Computed values

We ran PET-OMat-S (machine-learned potential) on monoclinic AlB5P5As [#6] (+1% [010] uniaxial strain) and found that its lowest optical phonon at the zone centre (negative if imaginary) is 86.07 cm⁻¹. We ran r2SCAN on β-FeB [Pnma] and found that its colour CIELAB (L*) is 78, its colour CIELAB (a*) is 1, its colour CIELAB (b*) is 5 and its colour CIELAB (C*) is 5.